DFT results

Compound & Symmetry & System & Method & Result \\
\hline
Au5 Ba2 S6 Y1 & C2/m & lattice fixed to that of Ba$_2$YAg$_5$S$_6$ & r2SCAN & lowest optical phonon at the zone centre (negative if imaginary) -40.47 cm⁻¹ \\
ordered GaP$_{0.25}$As$_{0.75}$ & P$\bar{4}$m2 & - & r2SCAN & lowest optical phonon at the zone centre (negative if imaginary) 73.16 cm⁻¹; mean lattice thermal conductivity at 300 K 36.35 W/(m K); lattice thermal conductivity across the c axis at 300 K 38.56 W/(m K); lattice thermal conductivity along the c axis at 300 K 31.94 W/(m K); mean lattice thermal conductivity at 300 K with a single isotope of each element 37.17 W/(m K) \\
Co1 Pd2 Pt2 & I4mm & - & PBEsol & lowest optical phonon at the zone centre (negative if imaginary) 71.22 cm⁻¹ \\
Nb1 O4 Y1 & P2/c & P = 2.5 GPa & r2SCAN & lowest optical phonon at the zone centre (negative if imaginary) 142.9 cm⁻¹; mean electronic relative permittivity 4.571; long-wavelength refractive index (mean over directions) 2.138 \\
Cu2 Ni1 Sr1 & R3m & - & r2SCAN & lowest optical phonon at the zone centre (negative if imaginary) 62.27 cm⁻¹ \\
Mo1 W4 Zr1 & F$\bar{4}$3m & - & PET-OMAD-S (machine-learned potential) & lowest optical phonon at the zone centre (negative if imaginary) 121.2 cm⁻¹ \\
Cu1 Sn1 Sr1 & P4/nmm & - & PET-OMat-S (machine-learned potential) & lowest optical phonon at the zone centre (negative if imaginary) 30.21 cm⁻¹ \\
UFe3B2 & P6/mmm & +1.5% biaxial strain in the (0001) plane & PBEsol & lowest optical phonon at the zone centre (negative if imaginary) 63.65 cm⁻¹ \\